Computed values

PET-MAD-S 1.6 (machine-learned potential) gives InGa6As5P2 (space group Imm2) a unit cell volume of 638.8 Å³ and a number of atoms in the cell of 28.

PET-OMat-S (machine-learned potential) predicts that Au2AgGa (space group I4/mmm, tetragonal) (remark: doubtful: it relaxed to a cell whose proportions differ from the given one's by over 8%) has a unit cell volume of 141.4 Å³, a number of formula units Z of 2 and a volume per atom of 17.67 Å³.

PBE+D3(BJ) predicts that HfI4 (space group P2/c) has a unit cell volume of 398.1 Å³ and a number of atoms in the cell of 10.

r²SCAN+rVV10 predicts that TaFeP (space group Pnma, orthorhombic) has a unit cell volume of 148.1 Å³ and a number of formula units Z of 4.

DFT (r2SCAN) gives fluorite CdF2 (space group Fm-3m, cubic) a unit cell volume (12 atoms) of 156.5 Å³.

rVV10 predicts that KrH2 (space group P42/mnm, tetragonal) has a unit cell volume (Z = 2) of 150.0 Å³.

AM05 gives Rb2CdZnF6 (space group Fm-3m) a unit cell volume (40 atoms) of 630.1 Å³.

DFT (PBEsol) gives RhNi4 (space group I4/m, tetragonal) a unit cell volume (10 atoms) of 111.3 Å³.